First-principles data

| formula | symmetry | functional | remark | energy of mixing ΔE_mix (reference states: Ba₄SbSe₂Br and Pb₄SbSe₂Br, both in space group I4/mmm) [meV/atom] |
|---|---|---|---|---|
| BaPb₃SbSe₂Br | Immm | DFT (LDA) | doubtful: it includes the strain energy of another functional's geometry | 21.82 |